Simulation summary

* SnGeTe2 (P4/mmm): SCAN conventional cell volume (4 atoms) 115.4 Å³
* CdSc2S4 (I-4): SevenNet-l3i5 (machine-learned potential) unit cell volume (14 atoms) 393.4 Å³
* Y5Pt4 (C2/m): r2SCAN cell volume (Z = 2) 433.7 Å³
* alpha-cobalt (P63/mmc): PBE0 volume of the conventional unit cell (2 atoms) 25.36 Å³
* ZrSiC2 (P63mc): SevenNet-0 (machine-learned potential) conventional cell volume (Z = 2) 107.1 Å³
* Sn2O2F9 (Immm): PBE unit-cell volume (Z = 2) 405.6 Å³
* Rh2Ir5Sn6Po2 (P-3m1): r2SCAN volume of the unit cell 314.5 Å³, number of atoms in the cell 15
* Cs2AgSiBr5Cl (I4mm): PET-OMAD-S (machine-learned potential) cell volume V (20 atoms) 589.9 Å³
* InB2N3 (P63/mcm): LDA cell volume V (Z = 2) 142.7 Å³
* NaLiSc2Te4 (P3m1): r²SCAN+rVV10 cell volume V 227.1 Å³, number of formula units Z 1
* titanium monoboride (Cmcm): PBEsol unit cell volume 83.07 Å³, number of formula units Z 4
* RbGdAgTe3 (Cmcm): r²SCAN+rVV10 unit cell volume (24 atoms) 811.9 Å³
* ZrRu2P2 (I4/mmm): r2SCAN unit-cell volume (Z = 2) 146.1 Å³
* H2YGaO4 (Pm): PBE volume of the conventional unit cell (Z = 1) 79.79 Å³
* MnPt5Ni6 (Cmmm): PET-OMat-S (machine-learned potential) unit-cell volume 314.0 Å³, number of formula units Z 2
* C18H38Cl4CrO4Zn2 (P-1): r²SCAN+rVV10 cell volume (Z = 1) 615.7 Å³
* NaLiAuF6 (P-31c): OFR2 unit cell volume (18 atoms) 229.7 Å³
* MoGa12 (Im-3): r2SCAN (remark: doubtful) cell volume (26 atoms) 460.0 Å³
* Mg2HgPo3 (Fdd2): r2SCAN cell volume V (96 atoms) 3608 Å³, volume per atom 37.58 Å³
* HgPtCl6 (C2/m): HSE06+D3 unit cell volume (Z = 2) 410.7 Å³, volume per atom 25.67 Å³
* YbZrO3 (R-3): r2SCAN unit-cell volume (hexagonal axes) 409.2 Å³, number of atoms in the cell 30, volume per atom 13.64 Å³
* Mg4CuGa (I422): r2SCAN unit cell volume (12 atoms) 226.2 Å³, volume per atom 18.85 Å³
* TaW3O8 (Pmmm): PBE volume of the unit cell 137.9 Å³, number of atoms in the cell 12
* Sc3AlN (Cmmm): r²SCAN+D3(BJ)-ATM conventional cell volume (20 atoms) 341.8 Å³
* Rb2PdF3Br (Amm2): AM05 volume of the unit cell (14 atoms) 333.9 Å³
* Ba2ScAsO6 (Fm-3m): r2SCAN cell volume 512.8 Å³, number of formula units Z 4
* antiperovskite Ca3PbO (Pm-3m): PBEsol cell volume (Z = 1) 110.8 Å³
* cubic Laves phase HfFe2: r2SCAN volume of the conventional unit cell 345.4 Å³, number of formula units Z 8
* B3Ta3N8 (Pm): PBE volume of the conventional unit cell (Z = 1) 158.8 Å³
* Sc4TeSe5 (C2): PET-OMAD-S (machine-learned potential) cell volume 489.4 Å³, number of atoms in the cell 20
* CoReO4 (Cmmm): r²SCAN+U+rVV10 cell volume V (24 atoms) 254.2 Å³
* zincblende tantalum carbide: PET-OMAD-S (machine-learned potential) unit cell volume 110.0 Å³, number of formula units Z 4, volume per atom 13.75 Å³